DFT results

GdO$_{4}$Ru in P-1, #2 / DFT-r2SCAN / electron effective mass at 3° from the b axis: 0.43 m0 / electron effective mass at 3° from the a axis: 2.5 m0 / effective mass of electrons along the ab-plane normal: 48 m0
AuI$_{4}$LiO$_{12}$ in P-1, #2 / r2SCAN+rVV10 / m$_{e}$* at 8° from c: 2.4 m0 / effective mass of electrons (5° from the normal to the a–c plane): 6.2 m0 / electron effective mass at 7° from the a axis: 11 m0